Crystal & Symmetry & Functional & Total spin moment [μB per formula unit] \\
\hline
FePd8 & I4/mmm & HSE06 & 6.57 \\